DFT results

Ba3TeS2 (P-3m1), (10-10) surface, ending in Ba (out of BaS) over S (out of BaS) and BaTe / r²SCAN+rVV10 / surface formation energy 0.85 J/m^2